Calculated properties

Nb3Co2Au3 (P4mm); r2SCAN; bulk modulus B_0: 180 GPa